{"formula": "ZrTaSn2S8", "sg": "P2/m", "xc": "SCAN+rVV10", "cell volume (12 atoms) [Å³]": 271.3}
{"formula": "orthorhombic Ca₃Ba₂C₃P₂", "sg": "Pnma, #62", "xc": "r2SCAN", "cell volume (40 atoms) [Å³]": 903.2}
{"formula": "orthorhombic IrNi₃Dy₄", "sg": "Pmm2, #25", "xc": "r2SCAN", "cell volume [Å³]": 160.4, "number of atoms in the cell": 8}
{"formula": "tetragonal SnCl₂F", "sg": "I4/mmm, #139", "xc": "AM05", "cell volume [Å³]": 484.5, "number of atoms in the cell": 16}
{"formula": "monoclinic AgFeS₂O₈", "sg": "C2/m, #12", "xc": "r2SCAN+U", "cell volume (Z = 2) [Å³]": 306.5}
{"formula": "Al2GeSb2", "sg": "P21", "xc": "r2SCAN+rVV10", "cell volume [Å³]": 557.0, "number of formula units Z": 4}
{"formula": "tetragonal Na₆AsPSe₈", "sg": "P4̄, #81", "xc": "revPBE", "cell volume [Å³]": 434.8, "number of atoms in the cell": 16}
{"formula": "tetragonal PtSr₂H₄", "sg": "I4/mmm, #139", "xc": "LDA", "cell volume (Z = 2) [Å³]": 190.1}
{"formula": "tetragonal Al₄NaAs₃Te₂", "sg": "I4̄m2, #119", "xc": "HSEsol", "cell volume [Å³]": 530.4, "number of formula units Z": 2, "volume per atom [Å³]": 26.52}
{"formula": "orthorhombic MgBaSi", "sg": "Pnma, #62", "xc": "r2SCAN", "cell volume [Å³]": 334.9, "number of atoms in the cell": 12}
{"formula": "CuFeNi6", "sg": "Cmmm", "xc": "PBEsol", "cell volume [Å³]": 338.4, "number of formula units Z": 4, "volume per atom [Å³]": 10.58}
{"formula": "tetragonal PbKAs", "sg": "P4₂/mmc, #131", "xc": "PBEsol", "cell volume [Å³]": 207.1, "number of atoms in the cell": 6}
{"formula": "orthorhombic Ge₄SOTe₂", "sg": "Fmm2, #42", "xc": "PBEsol", "cell volume (32 atoms) [Å³]": 810.4}
{"formula": "rhombohedral MnSr₇Ba₂₄O₃₂", "sg": "R3m, #160", "xc": "r2SCAN", "cell volume (hexagonal axes, Z = 3) [Å³]": 3919, "volume per atom [Å³]": 20.41}
{"formula": "Fe6In2SnPb3", "sg": "Imm2", "xc": "r2SCAN", "remark": "not the ground state", "cell volume [Å³]": 468.7, "number of atoms in the cell": 24}
{"formula": "monoclinic PaRbOSe₂", "sg": "P2₁/m, #11", "xc": "r2SCAN+rVV10", "cell volume [Å³]": 293.6, "number of formula units Z": 2}
{"formula": "tetragonal SnGeO₄", "sg": "I4̄m2, #119", "xc": "LAK", "cell volume [Å³]": 146.5, "number of atoms in the cell": 12}
{"formula": "AlAsO4", "sg": "P3121", "xc": "PBE", "cell volume (Z = 3) [Å³]": 262.4, "volume per atom [Å³]": 14.58}
{"formula": "orthorhombic GaDy₃S₆", "sg": "Cmc2₁, #36", "xc": "r2SCAN", "cell volume [Å³]": 910.0, "number of atoms in the cell": 40}
{"formula": "BaSrGa", "sg": "F-43m", "xc": "HSE06", "cell volume [Å³]": 517.4, "number of atoms in the cell": 12}
{"formula": "RbCd2PuCl8", "sg": "P-1", "xc": "r2SCAN+rVV10", "cell volume [Å³]": 349.0, "number of formula units Z": 1, "volume per atom [Å³]": 29.08}
{"formula": "V2CAs", "sg": "P63/mmc", "xc": "optB86b-vdW", "cell volume (Z = 2) [Å³]": 93.92}
{"formula": "FeRh7", "sg": "I4/mmm", "xc": "PET-OMat-S (machine-learned potential)", "cell volume [Å³]": 218.2, "number of formula units Z": 2, "volume per atom [Å³]": 13.64}
{"formula": "tetragonal InPd₂Ti₂", "sg": "P4₂/mnm, #136", "xc": "r2SCAN", "cell volume (20 atoms) [Å³]": 338.8}